CaAu2InGa (P4/nmm) by r2SCAN meta-GGA => occupation n_4s per Ga atom 1.4, centroid of the occupied Ga 4s PDOS (EF = 0) -6.47 eV, occupation n_4p per Ga atom 2.5, centroid of the occupied Ga 4p PDOS (EF = 0) -3.28 eV
Mg6AgAl2 intermetallic (P-62m) by r2SCAN meta-GGA => occupation n_4d per Ag atom 9.9, centroid of the occupied Ag 4d PDOS (EF = 0) -5.66 eV, occupation n_3p per Al atom 3.3, centroid of the occupied Al 3p PDOS (EF = 0) -2.67 eV
C16H13ClN2O3 (Cc) by r²SCAN+rVV10 => occupation n_2p per N atom 3.3, occupied N 2p band centre relative to the VBM -5.04 eV, occupation n_3p per Cl atom 5.1, occupied Cl 3p band centre relative to the VBM -3.43 eV
AgMgVO4 (I-4) by r2SCAN meta-GGA => occupation n_4d per Ag atom 9.9, occupied Ag 4d band centre relative to the VBM -1.33 eV, occupation n_3d per V atom 3.0, occupied V 3d band centre relative to the VBM -3.92 eV, occupation n_2p per O atom 5.0, occupied O 2p band centre relative to the VBM -2.94 eV
ErMg (Pm-3m) by r2SCAN meta-GGA => occupation n_5d per Er atom 2.5, centroid of the occupied Er 5d PDOS (EF = 0) -1.16 eV
PbGa2Br4 (lead gallium bromide) (Cmmm) by r²SCAN+rVV10 => occupation n_4p per Br atom 5.3, occupied Br 4p band centre relative to the VBM -3.34 eV
RbRhF4 (rubidium rhodium fluoride) (C2/c) by r2SCAN meta-GGA => occupation n_4p per Rb atom 6.0, occupied Rb 4p band centre relative to the VBM -9.16 eV, occupation n_4d per Rh atom 7.0, occupied Rh 4d band centre relative to the VBM -2.04 eV, occupation n_2p per F atom 5.6, occupied F 2p band centre relative to the VBM -4.32 eV
Y8NTe4S3 (R-3m) by r2SCAN meta-GGA => occupation n_5p per Te atom 4.6, centroid of the occupied Te 5p PDOS (EF = 0) -3.92 eV, occupation n_3p per S atom 4.6, centroid of the occupied S 3p PDOS (EF = 0) -5.58 eV
Sr3Mg2Pd4 intermetallic (C2/m) by r2SCAN meta-GGA => occupation n_4d per Pd atom 9.7, centroid of the occupied Pd 4d PDOS (EF = 0) -2.81 eV
NbKOBr2Cl2 (C2) by r²SCAN+rVV10 => occupation n_4p per Br atom 5.4, occupied Br 4p band centre relative to the VBM -1.15 eV, occupation n_3p per Cl atom 5.4, occupied Cl 3p band centre relative to the VBM -1.83 eV
La3ScZn4 (P4/mmm) by r2SCAN meta-GGA => occupation n_3d per Zn atom 9.9, centroid of the occupied Zn 3d PDOS (EF = 0) -7.20 eV
ordered Sr0.5Ca1.5Zn (P4mm) by r2SCAN meta-GGA => occupation n_3d per Zn atom 10, centroid of the occupied Zn 3d PDOS (EF = 0) -7.13 eV
BaEu (P4/nmm) by r2SCAN meta-GGA => occupation n_5p per Ba atom 6.0, centroid of the occupied Ba 5p PDOS (EF = 0) -14.80 eV, occupation n_5d per Eu atom 1.4, centroid of the occupied Eu 5d PDOS (EF = 0) -0.93 eV, occupation n_4f per Eu atom 6.9, centroid of the occupied Eu 4f PDOS (EF = 0) -0.58 eV
Hf3Ni3Bi4 intermetallic (I-43d) by r2SCAN meta-GGA => occupation n_6p per Bi atom 3.6, occupied Bi 6p band centre relative to the VBM -3.38 eV
AcPd4Cd intermetallic (F-43m) by r2SCAN meta-GGA => occupation n_6d per Ac atom 2.5, centroid of the occupied Ac 6d PDOS (EF = 0) -2.51 eV, occupation n_5f per Ac atom 0.5, centroid of the occupied Ac 5f PDOS (EF = 0) -2.42 eV, occupation n_4d per Pd atom 9.3, centroid of the occupied Pd 4d PDOS (EF = 0) -2.50 eV
Hf5ZnSn3 intermetallic (P63/mcm) by r2SCAN meta-GGA => occupation n_5d per Hf atom 3.3, centroid of the occupied Hf 5d PDOS (EF = 0) -1.87 eV, occupation n_3d per Zn atom 9.9, centroid of the occupied Zn 3d PDOS (EF = 0) -7.38 eV, occupation n_5s per Sn atom 1.3, centroid of the occupied Sn 5s PDOS (EF = 0) -8.04 eV